First-principles data

PBEsol+DMFT predicts that Ti3S3Se2Te (#146) has a Sommerfeld coefficient γ of 6.102 mJ/(mol K²). r2SCAN+rVV10 predicts that a-Zn–In–Sn–Ga–O (23.2 at.% Zn, 9.5 at.% In, 8.2 at.% Sn, 2.2 at.% Ga and 57 at.% O) (remark: a learned potential made the glass) has a S_vib(300 K) of 2.69 k_B per atom and a zero-point energy (ZPE) of 61.0 meV per atom.